DFT results

We ran PBEsol on orthorhombic GeNa$_{2}$O$_{3}$ (space group No. 36) and found that its volume of the conventional unit cell (Z = 4) is 335.7 Å³ and its volume per atom is 13.99 Å³. We ran r2SCAN+rVV10 on orthorhombic AlBe$_{2}$CuTe$_{4}$ (space group No. 31) and found that its volume of the conventional unit cell is 396.0 Å³ and its number of formula units Z is 2. When K2SnSi (space group C2/c) is calculated with r²SCAN, the volume of the conventional unit cell is 1139 Å³ and the number of formula units Z is 8. When TaNbC2 (space group Pmm2) is calculated with LDA, the volume of the conventional unit cell (4 atoms) is 44.53 Å³ and the volume per atom is 11.13 Å³. We ran PBEsol on tetragonal CuNb$_{8}$ (space group No. 139) and found that its volume of the conventional unit cell is 304.9 Å³ and its number of atoms in the cell is 18. We ran r²SCAN on Zr5Be2C5 (space group R-3m) and found that its volume of the conventional unit cell (hexagonal axes) is 423.7 Å³ and its number of atoms in the cell is 36. We ran PBE+D3(BJ) on cubic Ag (space group No. 225) and found that its volume of the conventional unit cell (4 atoms) is 67.53 Å³. We ran r2SCAN+D3(BJ) on Sr2PtH4 (space group I4/mmm) and found that its volume of the conventional unit cell (Z = 2) is 200.6 Å³ and its volume per atom is 14.33 Å³. We ran PBEsol on cubic BaBe$_{13}$ (space group No. 226) and found that its volume of the conventional unit cell (Z = 8) is 1169 Å³. When orthorhombic B$_{3}$CNb$_{6}$ (space group No. 38) is calculated with PET-OMAD-S (machine-learned potential), the volume of the conventional unit cell is 244.1 Å³, the number of atoms in the cell is 20 and the volume per atom is 12.20 Å³. We ran r²SCAN on monoclinic As$_{5}$In$_{6}$Sb (space group No. 6) and found that its volume of the conventional unit cell is 355.0 Å³, its number of formula units Z is 1 and its volume per atom is 29.59 Å³. When GaAl4As5 (space group I-4) is calculated with MACE-MPA-0 (machine-learned potential), the volume of the conventional unit cell is 469.0 Å³ and the number of formula units Z is 2. When trigonal Mo$_{4}$Nb$_{2}$Ti$_{3}$ (space group No. 164) is calculated with HSE06, the volume of the conventional unit cell is 145.9 Å³, the number of atoms in the cell is 9 and the volume per atom is 16.21 Å³. We ran PBEsol on orthorhombic K₂InLiTeSe (space group No. 24) and found that its volume of the conventional unit cell is 739.8 Å³ and its number of formula units Z is 4. When ZrNi2Si3 (space group I4/mmm) is calculated with r²SCAN, the volume of the conventional unit cell is 334.6 Å³ and the number of formula units Z is 4. When trigonal In$_{2}$N$_{3}$Nb$_{2}$Ti$_{2}$ (space group No. 164) is calculated with r²SCAN, the volume of the conventional unit cell (Z = 1) is 121.9 Å³. When rhombohedral CoFePt$_{2}$ (space group No. 166) is calculated with PBEsol (remark: doubtful), the volume of the conventional unit cell (hexagonal axes) is 159.4 Å³ and the number of formula units Z is 3. We ran r2SCAN+rVV10 on orthorhombic LaPdSn (space group No. 62) and found that its volume of the conventional unit cell is 291.5 Å³, its number of formula units Z is 4 and its volume per atom is 24.29 Å³. When tetragonal Ni$_{2}$SSe (space group No. 129) is calculated with r2SCAN+rVV10, the volume of the conventional unit cell is 135.9 Å³ and the number of formula units Z is 2. We ran r²SCAN on tetragonal GeNiZr (space group No. 129) and found that its volume of the conventional unit cell (Z = 2) is 94.70 Å³. We ran r²SCAN on tetragonal Cu$_{2}$Sc (space group No. 139) and found that its volume of the conventional unit cell (Z = 2) is 89.40 Å³. We ran PBE on orthorhombic Co$_{2}$MoP$_{2}$Re (space group No. 31) and found that its volume of the conventional unit cell is 144.4 Å³ and its number of formula units Z is 2. We ran SevenNet-0+D3(BJ) (machine-learned potential) on triclinic NbO$_{5}$V (space group No. 2) and found that its volume of the conventional unit cell is 158.0 Å³ and its number of formula units Z is 2. We ran r²SCAN on hexagonal Ru$_{5}$W$_{3}$ (space group No. 187) and found that its volume of the conventional unit cell (Z = 1) is 115.4 Å³.